{"formula": "TiSi3C4", "sg": "Pmm2", "case": "+0.5% (001) biaxial strain", "xc": "r2SCAN+D3(BJ)-ATM", "volume [Å³/atom]": 11.0}
{"formula": "LiCuMnSnO4", "sg": "I-4", "xc": "r2SCAN+U", "formation energy [eV/atom]": -1.61}
{"formula": "Ni4HfAs2", "sg": "P42/mnm", "xc": "DFT (r2SCAN)", "bulk modulus [GPa]": 191}
{"formula": "Al4ZnAu3La2", "sg": "P-4m2", "xc": "DFT (r2SCAN)", "absorption of a small sphere in water (400 to 700 nm) [μm²/μm³]": 20, "absorption of a small sphere in water (700 to 1350 nm) [μm²/μm³]": 6.8}
{"formula": "CaHf4Se8", "sg": "R-3m", "xc": "r2SCAN+rVV10", "electrons per atom (filled shells, Hf 5d)": 2.8, "electrons per atom (filled shells, Se 4p)": 4.6, "band centre from the Fermi level (filled shells, Se 4p) [eV]": -4.01}
{"formula": "Re6Sr2S11", "sg": "R-3c", "case": "calculated at 300 K", "xc": "DFT (r2SCAN)", "median free path (heat carriers) [nm]": 51, "median speed (heat carriers) [km/s]": 2.0, "median lifetime (heat carriers) [ps]": 23}
{"formula": "In5AuCa6", "sg": "Cmmm", "xc": "DFT (r2SCAN)", "mean Bader basin volume (Ca) [Å³]": 15.3, "mean Bader basin volume (Au) [Å³]": 38.7, "mean Bader basin volume (In) [Å³]": 39.8}
{"formula": "wurtzite indium antimonide", "xc": "r2SCAN + spin-orbit coupling", "remark": "The undoped crystal's own electrons and holes change the coefficient by 10 μV/K or more up to 10¹⁹ per cm³ at 300 K, up to 10¹⁹ at 600 K and up to 10¹⁹ at 900 K, and the second set's often at heavier doping and lower temperature too. Those values, of which some even have their sign reversed, hang on the gap, and on giving electrons and holes the same relaxation time. r2SCAN can close a real gap. HSE06 gives these bands a gap of 0.12 eV", "undoped Seebeck coefficient (300 K) [μV/K]": -78, "undoped Seebeck coefficient (600 K) [μV/K]": -82, "undoped Seebeck coefficient (900 K) [μV/K]": -101}
{"formula": "Sr4PdIn3", "sg": "Pmm2", "xc": "DFT (r2SCAN)", "reflectance (450 nm) [%]": 46, "reflectance (550 nm) [%]": 47, "reflectance (633 nm) [%]": 60, "reflectance (650 nm) [%]": 60}
{"formula": "NiLaC", "sg": "P42/mmc", "case": "compare: mixture", "xc": "LDA against the same mixture relaxed again", "energy in LDA above the mixture of its competing phases [meV per atom]": 33}
{"formula": "Mn2CrTi", "sg": "Fm-3m", "xc": "DFT (r2SCAN)", "volume [Å³/atom]": 13.9}
{"formula": "V4MnCoO12", "sg": "P1", "xc": "r2SCAN+U shifted to the HSE06 gap", "refractive index at 589 nm (at 4° from a)": 2.15, "refractive index at 589 nm (at 47° from b)": 2.35, "refractive index at 589 nm (at 46° from c)": 2.38}